First-principles data

We ran r2SCAN+rVV10 on Hf<sub>3</sub>CN (space group R3m, #160) and found that its total magnetic moment per atom is 0.0 μB per atom.
When copper metavanadate (CuV<sub>2</sub>O<sub>6</sub>) (space group P-1, #2) (uniaxial [001] strain of -0.5%) is calculated with DFT-r2SCAN (remark: without LO-TO splitting), the highest Γ-point phonon frequency is 960 cm^-1.